DFT results

1. orthorhombic CaIrAu (Imma): PET-OMAD-S (machine-learned potential) unit cell volume 225.2 Å³, number of formula units Z 4, volume per atom 18.77 Å³
2. hexagonal La₂PdNiBi₂ (P6̄m2): DFT-PBEsol unit cell volume (Z = 1) 149.6 Å³, volume per atom 24.93 Å³